First-principles data

Cl6 Na3 Rh1 [P3̄1c, #163], p-type carriers by r2SCAN + SOC (remark: The holes are so heavy that they may hop rather than move in bands, which the calculation assumes) -> S at carrier concentration 1e+18 cm⁻³ and T = 300 K 774 μV K⁻¹, S at carrier concentration 1e+19 cm⁻³ and T = 300 K 576 μV K⁻¹, S at carrier concentration 1e+20 cm⁻³ and T = 300 K 377 μV K⁻¹, S at carrier concentration 1e+21 cm⁻³ and T = 300 K 173 μV K⁻¹
Ag2 Cd1 Mg1 Sc2 Te6 [P1, #1] by PET-OMat-S (machine-learned potential) -> polycrystalline transverse sound velocity 1.125 km/s, elastic Debye temperature θD 116.3 K
alpha-Cu(IO₃)₂ by r2SCAN+U (remark: not an altermagnet) -> spin polarisation of the current along its most favourable direction 0.00 %, maximum altermagnetic spin splitting 0.00 eV, mean altermagnetic band splitting 0.000 eV
K1 Na1 S2 Sn1 [C2/m, #12] by r2SCAN+rVV10 -> K-site Vzz -0.90 ×10²¹ V/m², potassium electric field gradient (EFG) asymmetry parameter 0.44, K quadrupolar coupling constant CQ (absolute value) 1.31 MHz, highest K NQR frequency 0.677 MHz, Na-site Vzz 0.21 ×10²¹ V/m², sodium electric field gradient (EFG) asymmetry parameter 0.42